First-principles data

r2SCAN+rVV10 gives a-Ge–As–Se (45 at.% Ge, 6 at.% As and 49 at.% Se) (remark: a learned potential made the glass) a mass per unit volume of 4.66 g/cm3.